r2SCAN meta-GGA run on ZnSnSSe [Cm] finished: lowest ω_opt(Γ) (< 0 if imaginary) = 32.20 cm^-1, relative permittivity ε_r (electronic contribution, averaged over directions) = 5.980, long-wavelength index of refraction (isotropic average) = 2.445
r2SCAN meta-GGA run on zircon-type LuCrO₄(110) surface, 4.9 Å thin film finished: average nearest-neighbor distance = 1.773 angstrom, separation of the film's two opposite outermost atomic planes = 4.453 angstrom, min. internuclear distance = 1.653 angstrom
r2SCAN meta-GGA run on Sr₃Pd₂O₆ [C2/c, #15] finished: magnetization M = 0.00 μB/atom
rSCAN run on MnCo2Ga3 [P4/mmm], at 12 GPa finished: magnetization M = 0.40 μB/atom
r2SCAN meta-GGA run on Pt₃Ge₂Si₂ [C2/m, #12] finished: occupation n_5d per Pt atom = 8.9, mean energy of the filled platinum 5d states measured from the Fermi level = -4.35 eV, occupation n_4s per Ge atom = 1.5, mean energy of the filled germanium 4s states measured from the Fermi level = -9.05 eV, occupation n_4p per Ge atom = 2.7, mean energy of the filled germanium 4p states measured from the Fermi level = -4.10 eV
r2SCAN meta-GGA run on Hf₄Mn₂In₅ [P2/m, #10] finished: MFA critical temperature T_c = 1090 K, Curie-Weiss temperature θ_CW = 1090 K, bandwidth of spin-wave excitations = 502 meV
r2SCAN meta-GGA run on SrMgAgGa2 [Imm2] finished: occupation n_4d per Ag atom = 9.8, mean energy of the filled silver 4d states measured from the Fermi level = -5.24 eV, occupation n_4s per Ga atom = 1.4, mean energy of the filled gallium 4s states measured from the Fermi level = -6.17 eV, occupation n_4p per Ga atom = 2.8, mean energy of the filled gallium 4p states measured from the Fermi level = -2.27 eV
r2SCAN meta-GGA run on Ta₀.₇₅Au₀.₂₅ [Im3̄m, #229], random-alloy phase finished: E_f = 0.00 eV/atom